SrCuAl₃ (No. 107) by r2SCAN → average Bader volume per Sr atom 18.7 Å3, average Bader volume per Cu atom 26.2 Å3, average Bader volume per Al atom 18.8 Å3
KTl (Cmce) by r2SCAN → average Bader volume per K atom 28.3 Å3, average Bader volume per Tl atom 51.9 Å3
MgInSn2Se5 (Cmc21) by r2SCAN+rVV10 → average Bader volume per Mg atom 6.4 Å3, average Bader volume per In atom 19.4 Å3, average Bader volume per Sn atom 24.9 Å3, average Bader volume per Se atom 32.6 Å3
Y₂Ir₄GaSi₃ (No. 115) by r2SCAN → average Bader volume per Y atom 14.4 Å3, average Bader volume per Ir atom 23.6 Å3, average Bader volume per Ga atom 12.4 Å3, average Bader volume per Si atom 10.8 Å3
Sc₅Rh₄Si₆ (No. 71) by r2SCAN → average Bader volume per Sc atom 11.0 Å3, average Bader volume per Rh atom 20.9 Å3, average Bader volume per Si atom 17.7 Å3
(H₃O)K₂UO₂(C₂O₄)₂(HSeO₃)·H₂O (No. 2) by r2SCAN+U → average Bader volume per K atom 20.4 Å3, average Bader volume per U atom 14.5 Å3, average Bader volume per H atom 1.5 Å3, average Bader volume per C atom 5.2 Å3, average Bader volume per O atom 17.9 Å3, average Bader volume per Se atom 17.6 Å3
VFeCo₄Ga₂ (No. 166) by r2SCAN → average Bader volume per V atom 9.5 Å3, average Bader volume per Fe atom 10.8 Å3, average Bader volume per Co atom 12.2 Å3, average Bader volume per Ga atom 12.0 Å3
Hg₂CdF₆ (No. 136) by r2SCAN → average Bader volume per Hg atom 18.8 Å3, average Bader volume per Cd atom 14.8 Å3, average Bader volume per F atom 15.5 Å3
LaYIn2 (Pmmm) by r2SCAN → average Bader volume per La atom 26.5 Å3, average Bader volume per Y atom 18.4 Å3, average Bader volume per In atom 34.7 Å3
Mg₃IrGa₃Ge₂ (No. 189) by r2SCAN → average Bader volume per Mg atom 6.3 Å3, average Bader volume per Ir atom 27.5 Å3, average Bader volume per Ga atom 16.9 Å3, average Bader volume per Ge atom 30.2 Å3
Rb3Tl3CuCl8 (C2/m) by r2SCAN+U+rVV10 → average Bader volume per Rb atom 27.7 Å3, average Bader volume per Tl atom 32.8 Å3, average Bader volume per Cu atom 11.1 Å3, average Bader volume per Cl atom 32.6 Å3
V₃W₃Mo (No. 2) by r2SCAN → average Bader volume per V atom 11.0 Å3, average Bader volume per W atom 17.8 Å3, average Bader volume per Mo atom 16.4 Å3
C14H12N2O2 (Pc) by r2SCAN+rVV10 → average Bader volume per C atom 9.5 Å3, average Bader volume per H atom 6.1 Å3, average Bader volume per O atom 18.0 Å3, average Bader volume per N atom 15.2 Å3
stannous sulfide (No. 83) by r2SCAN+rVV10 → average Bader volume per Sn atom 26.9 Å3, average Bader volume per S atom 30.3 Å3
La₃YSb₂ (No. 71) by r2SCAN+rVV10 → average Bader volume per La atom 28.2 Å3, average Bader volume per Y atom 22.4 Å3, average Bader volume per Sb atom 42.2 Å3
CsMnZrS₃ (No. 63) by r2SCAN+rVV10 → average Bader volume per Cs atom 34.8 Å3, average Bader volume per Mn atom 12.4 Å3, average Bader volume per Zr atom 13.3 Å3, average Bader volume per S atom 28.9 Å3